Computed values

| Formula | Space group | System | Functional | Remark | net magnetization [μ_B/atom] |
|---|---|---|---|---|---|
| Tl2NpCl6 | #14 | - | r2SCAN+U | - | 0.33 |
| Y2FeMoO6 | #14 | - | HSE06 hybrid DFT | - | 0.20 |
| Ca2Rh3As4 | #69 | - | r2SCAN meta-GGA | - | 0.07 |
| Cd2MnI2Cl4 | #12 | - | DSH | - | 0.56 |
| TaGa2 | Cmmm | - | r2SCAN meta-GGA | - | 0.00 |
| MnPo | F-43m | - | r2SCAN+rVV10 | - | 0.00 |
| BaMnSO | #11 | keeping the BaCoSO lattice | r2SCAN+rVV10 | - | 0.00 |
| beta-ferrous sulphate | - | - | RPBE | in its own antiferromagnetic order | 0.00 |